Simulation summary

HfZrO4 in Pc, Sb migration by the interstitial mechanism, ordered ferroelectric, charge -1; hybrid DFT (HSE06) (remark: In r2SCAN a form with the displaced host atom further from the guest, or the host further rearranged, lies up to 0.4 eV below the lowest compact form); migration energy barrier along the [0 0 1] direction 1.10 eV
4H-SiC, Ge interstitial migration, net charge 0; RPA+ on HSE06's orbitals (remark: this method missed its lab check); diffusion barrier in the (0 0 1) plane 1.80 eV
diamond-cubic C, Ni interstitial migration, net charge 0; DFT (r2SCAN); 3D migration barrier 0.42 eV
bixbyite In₂O₃, O diffusion via vacancies, doubly positive; DFT (r2SCAN) (remark: not checked against measurements); migration barrier for the second-shortest hop (2.83 Å) 1.22 eV
chalcopyrite AgGaTe₂, Ag interstitial migration, ion charge: 1, path: the easiest; HSE06 on a learned potential's paths; E_m 0.17 eV
monoclinic HfO₂, B interstitial migration, triply positive; DFT (r2SCAN) (remark: this method missed its lab check); diffusion barrier along [0 0 1] 0.58 eV
ordered zinc-blende InGaAs₂, He interstitial migration, net charge 0; RPA+ on HSE06's orbitals (remark: The program warned of gap_may_close); diffusion barrier in the (0 0 1) plane 0.49 eV
LiMnFeF₆ in P321, Li diffusion via vacancies, ion charge: 1, path: the easiest; r2SCAN+U on a learned potential's paths; E_m 0.50 eV
Al2O3, Ru migration by the interstitial mechanism, θ-phase, charge +1, unpaired electrons: 1; DFT (r2SCAN) (remark: this method missed its lab check); diffusion barrier along [0 1 0] 0.50 eV
Cu, Cu-vacancy-assisted migration of Cu-site Cr; DFT (r2SCAN); 3D migration barrier 0.74 eV; maximum saddle-point energy of jumps in which the solute moves 0.63 eV; activation energy for diffusion (E_a) 1.88 eV; energy of vacancy formation 1.18 eV; E_bind of the vacancy-impurity complex (attractive if > 0) 0.03 eV [experimental value: Cu (Fm-3m): activation energy of diffusion 53.5 kcal/mol, or 2.32 eV (for Cr, bulk (lattice) diffusion, tracer)]
ScAlO₃ perovskite, O diffusion via vacancies, ion charge: -2, path: the easiest; HSE06 on a learned potential's paths; E_m 0.82 eV
monoclinic ZrO₂, H interstitial migration, singly negative; RPA+ on HSE06's orbitals (remark: this method missed its lab check); diffusion barrier in the (1 0 0) plane 1.53 eV
BAs in F-43m, Au migration by the interstitial mechanism, zinc-blende, charge -1; hybrid DFT (HSE06); migration energy in the (1 1 1̄) plane 1.78 eV
garnet Y₃Al₅O₁₂, Co interstitial migration, net charge 0, unpaired electrons: 1; hybrid DFT (HSE06) (remark: this method missed its lab check); 3D migration barrier 0.37 eV
zinc-blende BN, Ag interstitial migration, singly positive; RPA+ on r2SCAN's orbitals (remark: this method missed its lab check); 3D migration barrier 1.41 eV
Ta₂Se in P4/nmm, Se diffusion via vacancies, path: the easiest; r2SCAN+rVV10 on a learned potential's paths; E_m 1.54 eV
rock-salt SrO, Sr diffusion via vacancies, ion charge: 2, path: the easiest; HSE06 on a learned potential's paths; E_m 1.70 eV
CaNi2P2 in I4/mmm, Ca migration by the interstitial mechanism, path: the easiest; r2SCAN on a learned potential's paths; E_m 0.17 eV
anatase TiO₂, H interstitial migration, singly positive; CCSD(T) embedded in RPA+ (remark: this method missed its lab check); diffusion barrier in the (0 0 1) plane 0.53 eV
rutile GeO₂, Na interstitial migration, singly positive; DFT (r2SCAN) (remark: this method missed its lab check); diffusion barrier along [0 0 1] 0.23 eV
CaNi₂Fe(PO₄)₃ in Imma, Ca interstitial migration, ion charge: 2, path: the easiest; r2SCAN+U on a learned potential's paths; E_m 0.24 eV
bulk 2H-WSe₂, Si interstitial migration, net charge 0; hybrid DFT (HSE06); migration energy in the (0 0 1) plane 1.62 eV
Ta in Im-3m, Si migration by the vacancy mechanism, bcc, on Ta's site, paired with a vacancy of Ta; DFT (r2SCAN); 3D migration barrier 0.92 eV; maximum saddle-point energy of jumps in which the solute moves 0.82 eV; activation energy for diffusion (E_a) 3.44 eV; energy of vacancy formation 3.05 eV; E_bind of the vacancy-impurity complex (attractive if > 0) 0.52 eV
BaZnO₂ in P3₁21, Zn diffusion via vacancies, ion charge: 2, path: the easiest; r2SCAN on a learned potential's paths; E_m 2.19 eV
Ca(N₃)₂ in Fddd, Ca diffusion via vacancies, ion charge: 2, path: the easiest; r2SCAN on a learned potential's paths; E_m 1.95 eV
SrBi₂O₄ in C2/m, Sr diffusion via vacancies, ion charge: 2, path: the easiest; r2SCAN+rVV10 on a learned potential's paths; E_m 0.83 eV
rhombohedral LiTaO₃, vanadium interstitial migration, net charge +5; DFT (r2SCAN) (remark: The lowest form's or the saddle's largest moves, in the smaller cell and then in HSE06, add up to over 0.8 Å, so HSE06's value is less sure); 3D migration barrier 3.21 eV
wurtzite BeO, Ta interstitial migration, net charge +5; hybrid DFT (HSE06) (remark: r2SCAN's barrier changed by +0.32 eV from the smaller supercell to the larger, so it may not be converged in the cell's size; In r2SCAN another form that isn't compact lies up to 0.2 eV below the one that the barrier counts from); migration energy in the (0 0 1) plane 2.12 eV
Si, As migration by the interstitial mechanism, diamond-cubic, charge +1; RPA+ on HSE06's orbitals (remark: In r2SCAN a form with the displaced host atom further from the guest, or the host further rearranged, lies up to 0.1 eV below the lowest compact form; In this method r2SCAN's two structures are level within 0.03 eV, so they probably aren't its own minimum and saddle, and its own barrier may be higher); 3D migration barrier 0.00 eV
CdTe, In interstitial migration, triply positive; hybrid DFT (HSE06) (remark: In r2SCAN a form with the displaced host atom further from the guest, or the host further rearranged, lies up to 0.6 eV below the lowest compact form); 3D migration barrier 0.96 eV
GaAs, vanadium interstitial migration, doubly positive, unpaired electrons: 3; RPA+ on r2SCAN's orbitals; 3D migration barrier 1.47 eV
Ge, F interstitial migration, singly negative; DFT (r2SCAN); 3D migration barrier 0.66 eV